We ran PET-OMat-S (machine-learned potential) on EuIr3B2 (P6/mmm) and found that its lowest ω_opt(Γ) (< 0 if imaginary) is 91.15 1/cm.